Within r2SCAN, Ag2CoV2S6 in C2/m is found to have a VB effective density of states at 300 K of 3.4e+20 cm⁻³, an energy separation to the next valence band of the same spin of 0.00 eV and an energy separation between the spin-up and spin-down valence-band maxima of 0.02 eV.

K₃GdSb₂O₆ in No. 164 was studied in r2SCAN, where its VB effective density of states at 300 K equals 1.6e+19 cm⁻³, its energy separation to the next valence band of the same spin equals 0.70 eV and its energy separation between the spin-up and spin-down valence-band maxima equals 0.19 eV.